First-principles data

We ran sX-LDA on half-Heusler BiHfRh and found that its calculated smallest direct gap is 0.567 eV.
We ran HSE06 on the (11-20) surface of La3CuSnS7 in P63 (ending in La over La and 2 S, from the bulk band edges) and found that its surface ionization energy is 4.63 eV.
We ran r²SCAN+rVV10 on tetragonal K$_{2}$CuAuBr$_{6}$ (potassium copper gold bromide) in I4/mmm, No. 139 and found that its quadrupole coupling size (Cu) is 24.5 MHz and its highest NQR line (Cu) is 12.2 MHz.
We ran r²SCAN+rVV10 on amorphous Hf66Si21Al13 oxynitride with 10% N (remark: a learned potential made the glass) and found that its density is 7.536 g/cm³, its Young's modulus is 138.971 GPa, its mean coordination of the cations is 5.614, its mean bond length is 2.017 Å and its formation energy is -3.266 eV/atom.
When TiAl(101) deposited on BaF$_{2}$(111) is calculated with r²SCAN+rVV10 (remark: this method failed a lab check: a work of adhesion's change between two substrates), the work of separation is 0.740 J/m², the work of adhesion (at most twice the metal's surface energy) is 0.743 J/m² and the contact angle is 130 degrees.
We ran r2SCAN on orthorhombic Sc$_{3}$CrC$_{4}$ (scandium chromium carbide) in Immm, No. 71 and found that its resistivity times mean free path along worst axis is 136 ×10⁻¹⁶ Ω m².
We ran r2SCAN on rhombohedral Cu$_{4}$GeP$_{10}$ in R3m, No. 160 and found that its shear modulus is 55.5 GPa, its Young's modulus is 125 GPa, its Poisson ratio is 0.13, its density is 3.91 g/cm³, its hydrostatic bulk modulus is 56.6 GPa and its universal anisotropy index is 0.50.
We ran r2SCAN on TaAlGe in C2/c and found that its calculated band gap with spin-orbit coupling is 0.00 eV.
When Mg$_{\mathrm{Mn}}$ in cubic MnFeAs (manganese iron arsenide) in F-43m, No. 216 (1 in 8) is calculated with PBEsol (remark: doubtful), the density of states within about 0.4 eV of the Fermi level is 0.629 states/eV per atom, the spin polarisation near the Fermi level is 85.10 %, the net spin moment of the cell is 11 μB and the largest spin moment on one atom is 2.411 μB.
When MgMoO3 in Cc is calculated with r²SCAN+U, the shear modulus is 90 GPa and the Young's modulus is 234 GPa.
When cubic Y$_{3}$Sc$_{2}$Al$_{3}$O$_{12}$ (yttrium scandium aluminum garnet) in Ia-3d, No. 230 is calculated with LAK, the formation energy is -3.70 eV per atom.
We ran r2SCAN on monoclinic ScCo$_{3}$Zn$_{9}$ intermetallic in C2/m, No. 12 and found that its elastic constant (C46) is -3.1 GPa.
When Fm-3m Pd(100) on I41md NbAs(001) is calculated with r²SCAN+rVV10, the shortest distance across is 2.42 Å.
We ran r²SCAN+rVV10 on Ba6Ag2AuI3 in C2/m and found that its energy above hull is 12 meV/atom, its cohesive energy is 3.32 eV/atom, its density is 5.37 g/cm³ and its formation energy with spin-orbit coupling is -0.995 eV/atom.
When a (1 0 0) slab of tetragonal LiNiPdSb (lithium nickel palladium antimonide) in P4/nmm, No. 129 (no spin) is calculated with r2SCAN, the surface energy is 0.87 J/m².
We ran r2SCAN on orthorhombic CsFeMoO$_{5}$ (cesium iron molybdenum oxide) in Cmc2$_{1}$, No. 36 and found that its calculated band gap is 2.27 eV.
When tetragonal O$_{4}$PoSi in I4$_{1}$/amd, No. 141 is calculated with r2SCAN, the net magnetic moment is 0.00 μB per atom.
When unstrained GeS2 (amorphous) is measured, the optical gap is 3.15 eV. We ran HSE06 on orthorhombic GeS$_{2}$ (germanium disulfide) in Fdd2, No. 43 (+1.5% shear strain between [001] and [010]) and found that its calculated band gap is 3.66 eV.
When hole transport in orthorhombic MgHfN$_{2}$ (magnesium hafnium nitride) in Pnma, No. 62 is calculated with HSE06+SOC, the Seebeck coefficient at 300 K (doping 1e+18 per cm³) is 428 μV/K, the Seebeck coefficient at 300 K (doping 1e+19 per cm³) is 236 μV/K, the Seebeck coefficient at 300 K (doping 1e+20 per cm³) is 84 μV/K and the Seebeck coefficient at 300 K (doping 1e+21 per cm³) is 22 μV/K.
When monoclinic Ca$_{3}$GdSb$_{3}$ (calcium gadolinium antimonide) in Cc, No. 9 is calculated with r²SCAN+rVV10 shifted to the HSE06 gap, the calculated onset above band gap is 0.36 eV, the onset of direct absorption at 10 per μm is 1.59 eV, the direct absorption at 589 nm is 29 per μm and the efficiency of an ideal solar cell 0.5 μm thick by direct absorption is 20.7 %.
We ran r²SCAN+rVV10 with HSE06 band edges on a Mg atom occupying a Tb lattice site (Mg_{Tb}) in Tb2SiCl2 in P-3m1 (remark: 4f levels left out) and found that its transition level above valence band (0/-1) is 0.03 eV and its transition level below conduction band (0/-1) is 0.16 eV.
We ran r²SCAN+rVV10 with HSE06 band edges on LaYO$_{3}$(110) [Pnma] on InN(10-10) [P6$_{3}$mc] and found that its valence offset (film less substrate) is -1.35 eV and its conduction offset (film less substrate) is 4.32 eV.
When cubic TaGe (tantalum germanide) in P2$_{1}$3, No. 198 is calculated with MVS, the density of states within about 0.2 eV of the Fermi level is 0.258 states/eV per atom.
When Au$_{\mathrm{Pt}}$ (site 4 of 5) in tetragonal RuPt$_{12}$Pd$_{3}$ intermetallic in P4/mmm, No. 123 (1 in 24) is calculated with r2SCAN, the lattice constant a is 3.923 Å, the lattice constant c is 15.74 Å, the mean distance from the doped site to its 12 nearest neighbours is 2.788 Å and the change in volume per atom is 0.448 %.